DFT-r2SCAN run on AlFeNaH6 (space group F-43m, #216) finished: formation energy from the elements = -0.08 eV atom⁻¹
DFT-r2SCAN run on B20 RuSi finished: formation energy from the elements = -0.66 eV atom⁻¹; vs expt.: RuSi (phase not stated): formation enthalpy -67 kJ/mol, or -0.347 eV/atom (298 K)
DFT-r2SCAN run on FeMnSi2 (space group P2_1, #4) finished: formation energy from the elements = -0.30 eV atom⁻¹
DFT-r2SCAN run on Ir2Zr2SbAs (space group Pm, #6) finished: formation energy from the elements = -1.07 eV atom⁻¹
DFT-r2SCAN run on PtIrMoNb (space group Pmmm, #47) finished: formation energy from the elements = -0.53 eV atom⁻¹
DFT-r2SCAN run on AlNiP (space group F-43m, #216) finished: formation energy from the elements = -0.56 eV atom⁻¹
r²SCAN+rVV10 run on C13H16O4S (space group P2_1, #4) finished: formation energy from the elements = -0.20 eV atom⁻¹
DFT-r2SCAN run on InBiO3 (space group R-3, #148) finished: formation energy from the elements = -1.49 eV atom⁻¹